With r2SCAN+rVV10, we obtain for SnIn3S6 [P2_1/m] an energy above hull of 87 meV/atom, a cohesive energy of 3.61 eV/atom, a states at Fermi level of 0.09 per eV per atom, an unenhanced Sommerfeld coefficient of 2.1 mJ/(mol K²), a density of 5.04 g/cm³ and a formation energy with spin-orbit coupling of -0.620 eV/atom.
With r²SCAN, we obtain for Sn2GaSr8 [C2/m] an energy above hull of 56 meV/atom, a cohesive energy of 2.60 eV/atom, a states at Fermi level of 0.38 per eV per atom, an unenhanced Sommerfeld coefficient of 9.9 mJ/(mol K²), a density of 3.81 g/cm³ and a formation energy with spin-orbit coupling of -0.449 eV/atom.
With PBEsol+DMFT, we obtain for W3Ti [C2/m] an electronic heat capacity coefficient γ of 7.496 mJ/(mol K²).
With r²SCAN, we obtain for UCTe [P4/nmm] an energy above hull of 227 meV/atom, a cohesive energy of 5.64 eV/atom, a states at Fermi level of 0.03 per eV per atom, an unenhanced Sommerfeld coefficient of 0.21 mJ/(mol K²), a density of 9.87 g/cm³ and a formation energy with spin-orbit coupling of -0.587 eV/atom.
Calculations on amorphous GaSbSe (atomic ratio Ga:Sb:Se = 7:17:76) with r2SCAN+rVV10 (remark: a learned potential made the glass) yield a vibrational entropy at 300 K of 5.26 k_B per atom and a zero-point energy of 23.7 meV/atom.
With r²SCAN, we obtain for Sn3ZnMg4 [P4/mmm] an energy above hull of 138 meV/atom, a cohesive energy of 2.33 eV/atom, a states at Fermi level of 0.36 per eV per atom, an unenhanced Sommerfeld coefficient of 6.88 mJ/(mol K²), a density of 4.89 g/cm³ and a formation energy with spin-orbit coupling of -0.062 eV/atom.
With PBEsol+DMFT, we obtain for TiCo5 [Cm] (+0.75% biaxial strain in the (010) plane) an electronic heat capacity coefficient γ of 55.314 mJ/(mol K²).
With r²SCAN, we obtain for Ba2GeN2 [Cmce] an isochoric heat capacity (50 K) of 43.0 J/(mol K), an isochoric heat capacity (100 K) of 74.5 J/(mol K), an isochoric heat capacity (200 K) of 100.0 J/(mol K), an isochoric heat capacity (298 K) of 110.5 J/(mol K), an isochoric heat capacity (600 K) of 120.5 J/(mol K) and an isochoric heat capacity (1000 K) of 123.0 J/(mol K).